{"compound": "CdI2-type vanadium(II) bromide", "method": "r2SCAN", "unit cell volume (3 atoms) [Å³]": 80.22, "volume per atom [Å³]": 26.74}